PBEsol+U predicts that BaCu2O2 [I41/amd] has a unit cell volume (Z = 4) of 324.2 Å³. DFT (PBEsol) predicts that CoPd3 [P63/mmc] has a cell volume (8 atoms) of 109.9 Å³. DFT (PBEsol) gives NaCl-type LaS a cell volume V of 195.5 Å³ and a number of formula units Z of 4. DFT (r2SCAN) predicts that LaAuTe2 [C2/m] has a unit cell volume (8 atoms) of 279.7 Å³ and a volume per atom of 34.96 Å³. DFT (r2SCAN) predicts that Ti2Co5GaB2 [P4/mbm] has a volume of the conventional unit cell of 208.8 Å³, a number of atoms in the cell of 20 and a volume per atom of 10.44 Å³. DFT (r2SCAN) predicts that ST12 Si has a cell volume (12 atoms) of 219.9 Å³. DFT (PBE) gives GePbCSn [P3m1] a volume of the conventional unit cell (8 atoms) of 188.5 Å³. DFT (r2SCAN) gives Cu2Ta4O11 [C2/c] a unit cell volume (Z = 4) of 833.7 Å³. DFT (r2SCAN) predicts that ScCo2TaO6 [R3] (remark: doubtful: the cells may be in different spin or electronic states, so their differences needn't come from the stated change) has a unit cell volume (hexagonal axes, 30 atoms) of 318.5 Å³ and a volume per atom of 10.62 Å³. r²SCAN+D4 predicts that W26S53 [Pm] has a unit cell volume of 1473 Å³ and a number of formula units Z of 1. DFT (r2SCAN) predicts that KInP2O7 [P21/c] has a cell volume (Z = 4) of 631.0 Å³. DFT (PBEsol) gives TiReCo4 [F-43m] a cell volume V (Z = 4) of 275.1 Å³. DFT (r2SCAN) predicts that SrPbO2 [C2/c] has a unit cell volume of 284.8 Å³ and a number of formula units Z of 4. rMS-RPBEl gives TiB3 [R-3m] a volume of the unit cell (hexagonal axes) of 206.4 Å³ and a number of atoms in the cell of 24. DFT (PBE) gives Hf9Ni5Ge8 [Immm] a unit cell volume (Z = 2) of 728.6 Å³. MACE-MPA-0 (machine-learned potential) predicts that ZrMoSi4C6 [Pmm2] has a unit cell volume (Z = 1) of 140.2 Å³. DFT (r2SCAN) gives K2Hg2SnSb [P-6m2] a volume of the conventional unit cell of 209.3 Å³, a number of atoms in the cell of 6 and a volume per atom of 34.89 Å³. DFT (r2SCAN) predicts that Sr2PdZn6 [P-3m1] has a volume of the conventional unit cell (9 atoms) of 178.5 Å³ and a volume per atom of 19.83 Å³. r²SCAN+D3(BJ) gives C4H10N2S4 [P21/c] a cell volume (Z = 2) of 488.6 Å³ and a volume per atom of 12.21 Å³. rigid-ion Morse (force field) predicts that high-temperature clinoenstatite (MgSiO3) [C2/c] has a unit cell volume of 441.7 Å³ and a number of atoms in the cell of 40. hybrid DFT (HSE06) predicts that Ti4Cu3Hg [I4/mmm] has a volume of the unit cell of 245.6 Å³ and a number of atoms in the cell of 16. r²SCAN0 gives Rb2Na2SeTe [P4mm] a unit cell volume of 203.0 Å³ and a number of formula units Z of 1. DFT (r2SCAN) gives Pt4Ag2Se3S3 [P3m1] a unit cell volume (12 atoms) of 237.0 Å³ and a volume per atom of 19.75 Å³. DFT (r2SCAN) gives CeSi [Pnma] a unit-cell volume (8 atoms) of 195.6 Å³. PBE+D3(BJ) gives ordered K0.5Li0.5AuS [Amm2] a unit cell volume of 282.1 Å³, a number of atoms in the cell of 12 and a volume per atom of 23.51 Å³. PET-OMat-S (machine-learned potential) predicts that TaAu2 [Immm] has a unit cell volume (6 atoms) of 104.8 Å³. DFT (r2SCAN) predicts that Ga2Al2NP3 [Cm] has a volume of the conventional unit cell of 279.9 Å³ and a number of formula units Z of 2. DFT (r2SCAN) predicts that BaFeCd2H8 [P-3m1] has a volume of the unit cell (Z = 1) of 131.8 Å³. PET-MAD-S 1.6 (machine-learned potential) gives SnSSe [Cc] a cell volume V (12 atoms) of 358.5 Å³. DFT-LDA gives δ1-MoN a conventional cell volume (2 atoms) of 19.34 Å³ and a volume per atom of 9.670 Å³. DFT (r2SCAN) predicts that Ca2IrAl3 [P63/mmc] has a unit cell volume of 234.0 Å³ and a number of formula units Z of 2. DFT (r2SCAN) predicts that Y3Co3Ga8 [Immm] has a volume of the unit cell of 476.8 Å³ and a number of atoms in the cell of 28.